Ca4Ir2PdPtZn2 (Cm) was studied in GGA-PBEsol, where its density of electronic states g(E) within roughly 0.4 eV on either side of the Fermi level equals 0.379 states/eV per atom, its polycrystalline shear modulus in the Voigt-Reuss-Hill approximation equals 37.18 GPa, its Young's modulus (Voigt–Reuss–Hill average) equals 97.86 GPa, its highest Gamma-point phonon wavenumber of the calculated cell equals 239.7 1/cm, its mixing enthalpy with respect to Imm2 Ca2IrPdZn and Imm2 Ca2IrPtZn equals 0.373 meV atom⁻¹ and its Poisson's ratio (Voigt–Reuss–Hill average) equals 0.316.
Within HSE06 hybrid DFT, Nb2NiSi2 (Immm) is found to have a density of electronic states g(E) within roughly 0.4 eV on either side of the Fermi level of 0.231 states/eV per atom.
CoAu2CuSn2 (C2/m) was studied in SOGGA, where its density of electronic states g(E) within roughly 0.4 eV on either side of the Fermi level equals 0.638 states/eV per atom and its largest local magnetic moment (spin contribution) equals 0.941 μ_B.
Within optB88-vdW, Ti4Ta4SiGe3 (Amm2) is found to have a density of electronic states g(E) within roughly 0.4 eV on either side of the Fermi level of 0.628 states/eV per atom.
Within r2SCAN meta-GGA, Hf substituting for Ti in Ti2Ni3Si4 (P21/c) (1 in 8) is found to have a density of electronic states g(E) within roughly 0.4 eV on either side of the Fermi level of 0.428 states/eV per atom.
corundum-type V2O3 (R-3c) was studied in r²SCAN+rVV10, where its density of electronic states g(E) within roughly 0.4 eV on either side of the Fermi level equals 0.487 states/eV per atom, its spin polarisation near the Fermi level equals 98.93 % and its largest local magnetic moment (spin contribution) equals 1.653 μ_B. Measurements on it find an ordered moment of 1.2 μB (for V).
Within GGA-PBEsol, PbRuO3 (Pnma) (at 6 GPa) is found to have a density of electronic states g(E) within roughly 0.4 eV on either side of the Fermi level of 0.704 states/eV per atom.
MnGaGe (P4/nmm) (spin-paired calculation) was studied in GGA-PBEsol, where its density of electronic states g(E) within roughly 0.4 eV on either side of the Fermi level equals 0.960 states/eV per atom and its total energy relative to the ferromagnetically initialized calculation equals 155.2 meV per Mn atom.
The Y_W defect in WC-type tungsten mononitride (on 1 of 18 sublattice sites) was studied in r2SCAN meta-GGA (remark: doubtful: the cells may differ in a second way, such as a distortion that only some of them made, so their differences needn't come from the stated change), where its density of electronic states g(E) within roughly 0.4 eV on either side of the Fermi level equals 0.397 states/eV per atom.
Within r²SCAN+SOC, Zn3HfRh8 (P3m1) is found to have a density of electronic states g(E) within roughly 0.4 eV on either side of the Fermi level of 0.669 states/eV per atom.
Within HSE06 hybrid DFT, the Mo_i^0 defect in ZrMoN2 (P-6m2) (32-atom host supercell) is found to have a density of electronic states g(E) within roughly 0.4 eV on either side of the Fermi level of 0.319 states/eV per atom.
Zn2V3MnO8 (R-3m) (+1.5% (0001) biaxial strain, out-of-plane dimension fixed) was studied in BEEF-vdW, where its density of electronic states g(E) within roughly 0.4 eV on either side of the Fermi level equals 0.565 states/eV per atom, its spin polarisation near the Fermi level equals 93.03 % and its largest local magnetic moment (spin contribution) equals 3.954 μ_B.
Within mBEEF, Y2SiGe (Amm2) (1 + 1 superlattice) is found to have a density of electronic states g(E) within roughly 0.4 eV on either side of the Fermi level of 0.478 states/eV per atom.
GdAg2In (Pm-3m) was studied in HISS, where its density of electronic states g(E) within roughly 0.4 eV on either side of the Fermi level equals 0.415 states/eV per atom, its spin polarisation near the Fermi level equals 35.41 % and its largest local magnetic moment (spin contribution) equals 7.606 μ_B.
Within LAK, Heusler Co2MnGa (Fm-3m) is found to have a density of electronic states g(E) within roughly 0.4 eV on either side of the Fermi level of 0.853 states/eV per atom, a spin polarisation near the Fermi level of -51.68 % and a largest local magnetic moment (spin contribution) of 3.380 μ_B. As measured, it has an ordered moment of 3 μB (L21, for Mn).
PdPtB (P2/m) was studied in r2SCAN meta-GGA, where its density of electronic states g(E) within roughly 0.4 eV on either side of the Fermi level equals 0.249 states/eV per atom and its total-energy difference E − E(ordered Pmn21) equals -10.50 meV atom⁻¹.
Within HSE06 hybrid DFT, CuSn2Sb3 (Cm) is found to have a density of electronic states g(E) within roughly 0.4 eV on either side of the Fermi level of 0.133 states/eV per atom.
RhPd2Cu5 (I4/mmm) was studied in GGA-PBEsol, where its density of electronic states g(E) within roughly 0.4 eV on either side of the Fermi level equals 0.941 states/eV per atom.
The Pb_Bi defect in ZrPd6Bi (P4/mmm) (on 1 of 4 sublattice sites) was studied in GGA-PBEsol, where its density of electronic states g(E) within roughly 0.4 eV on either side of the Fermi level equals 0.369 states/eV per atom.
ZrPt8 (I4/mmm) was studied in DFT-LDA, where its density of electronic states g(E) within roughly 0.4 eV on either side of the Fermi level equals 0.855 states/eV per atom.
Within r²SCAN+SOC, Ti3AgS6 (P-31c) is found to have a density of electronic states g(E) within roughly 0.4 eV on either side of the Fermi level of 0.460 states/eV per atom.
Within HSE06 hybrid DFT, HfCdGa2 (C2/m) is found to have a density of electronic states g(E) within roughly 0.4 eV on either side of the Fermi level of 0.267 states/eV per atom.
The Au_Cu defect in Nb5Cu4Si4 (I4/m) (x_Au = 25%) was studied in HSE06 hybrid DFT, where its density of electronic states g(E) within roughly 0.4 eV on either side of the Fermi level equals 0.259 states/eV per atom.
Ba2Sr8Mg (C2/m) was studied in r²SCAN+SOC, where its density of electronic states g(E) within roughly 0.4 eV on either side of the Fermi level equals 1.353 states/eV per atom.